KUSiO5 [C2/c]; r²SCAN+U; number of 3p electrons per silicon atom in filled states 0.9; mean energy of the filled silicon 3p states measured from the valence band edge -4.43 eV; number of 2p electrons per oxygen atom in filled states 4.9; mean energy of the filled oxygen 2p states measured from the valence band edge -2.90 eV
TlY(SO4)2 [P-3m1]; r2SCAN; E(VB) − E(VB−1) 0.00 eV
orthorhombic YScO<sub>3</sub> [No. 62]; PBEsol; calculated density 5.011 g/cc; mean distance to the closest neighbouring atom 2.106 Å; a 5.683 Å; b lattice parameter 7.869 Å; cell length c 5.390 Å; mean interatomic distance between yttrium and its 8 nearest neighbouring atoms 2.469 Å; vs observed: density 4.931 g/cm³ (perovskite, from unit-cell volume)
trigonal WReS<sub>3</sub>Te [No. 156]; HSE06+D3(BJ); frequency of the lowest Γ-point optical mode (negative values denote imaginary frequencies) 29.22 1/cm
orthorhombic La<sub>5</sub>Ag<sub>2</sub>Ga<sub>2</sub> [No. 64]; r2SCAN; silver electric field gradient (V<sub>zz</sub>) 6.28 ×10²¹ V/m²; η of the EFG at Ag 0.55; gallium electric field gradient (V<sub>zz</sub>) -1.38 ×10²¹ V/m²; η of the EFG at Ga 0.44; unsigned quadrupole coupling constant (QCC) of Ga 5.69 MHz; max. NQR freq. (Ga) 2.94 MHz
rhombohedral Ag<sub>4</sub>CuS<sub>2</sub>(0001) slab [No. 166], 14.2 Å film; r2SCAN; γ<sub>surf</sub> 0.18 J/m²
rhombohedral Ca<sub>2</sub>Rh<sub>3</sub>As [No. 166]; r2SCAN; bare conduction-electron plasma energy E<sub>p</sub> 3.93 eV; minimum unscreened plasma energy over polarizations 3.63 eV; first (lowest) plasmon energy 10.46 eV; LSPR quality factor −ε′/ε″ (λ = 633 nm) 0.43; solar absorptance of an opaque sample 39 %; luminous transmittance T<sub>lum</sub> for a 10 nm thin film 28 %
ScSF [P4/nmm]; PBEsol; E<sub>form</sub> -2.80 eV atom⁻¹
ZnCrFeO4 [Fd-3m], random alloy; r²SCAN+U; E<sub>form</sub> -1.98 eV atom⁻¹
MnRu2Ir5 [I4/mmm]; r2SCAN; μ_Mn 3.47 Bohr magnetons; μ_Ru -0.21 Bohr magnetons
tetragonal HfAgGa<sub>2</sub> [No. 123]; r2SCAN; Drude plasma energy ħΩ_p 5.38 eV; square root of the mean-square Fermi velocity 7.95 ×10⁵ m/s; ρλ 14.4 ×10⁻¹⁶ Ω m²; lowest free-carrier plasma energy 4.93 eV; largest intraband plasma frequency 6.19 eV; ρ<sub>0λ</sub> along the best axis 10.5 ×10⁻¹⁶ Ω m²
orthorhombic VHfTaC<sub>3</sub> [No. 44]; MS-B86bl; average DOS within approximately ±0.2 eV of the Fermi level 0.377 states/eV per atom